Simulation summary

Compound; Symmetry; Theory; Largest electrons' part of the Pockels coefficient [pm/V]
AgGaTeS; I212121; r2SCAN and r2SCAN+rVV10; 2.83